Computed values

| formula | functional | remark | inverse interface capacitance with both electronic and lattice screening [m²/F] | relaxed-ion EOT penalty [Å] |
|---|---|---|---|---|
| cubic NiAl(110) covered by cubic BN(110) | r²SCAN+rVV10 | an idealized interface; this method failed its lab check | -2.2 | -0.8 |
| ML MoS2 covered by trigonal Ca(OH)2(0001) | r²SCAN+rVV10 | an idealized interface; this method failed its lab check | 9.7 | 3.3 |
| cubic Cu(100) covered by cubic MgAl2O4(100) | r²SCAN+rVV10 | an idealized interface; this method failed its lab check | 0.1 | 0.0 |
| Fm-3m ZrO2(110), distorted by relaxation, on Pm-3m NiAl(110) | r²SCAN+rVV10 | it rests on a soft mode; an idealized interface; this method failed its lab check | 1.0 | 0.4 |